DFT results

Calculations on Rh4Rb2SiAs3 (P4mm) with r2SCAN meta-GGA yield a net moment per formula unit of 0.00 μB.
With r2SCAN+rVV10, we obtain for RuMg2Ca2O2 (I4/mmm) a magnetic moment of 0.00 μB/formula unit.
With r2SCAN meta-GGA, we obtain for Ir2LaO6 (P-31m) a magnetic moment of 0.00 μB/formula unit.
With r2SCAN+rVV10, we obtain for Sc5P3 (P63/mcm) (remark: the magnetic order is undecided) a magnetic moment per formula unit of 0.00 μB.